TlPO4 [Cmcm] by r2SCAN+rVV10 => unit-cell volume 308.6 Å³, number of atoms in the cell 24, volume per atom 12.86 Å³
Zr3VN2 [Amm2] by PET-MAD-S 1.6 (machine-learned potential) => unit-cell volume (Z = 2) 175.3 Å³, volume per atom 14.61 Å³
CdZrO3 [R-3] by HSE06 hybrid DFT => unit-cell volume (hexagonal axes, Z = 6) 397.8 Å³
PbSnS3 [C2/m] by SevenNet-l3i5 (machine-learned potential) => unit-cell volume (20 atoms) 528.8 Å³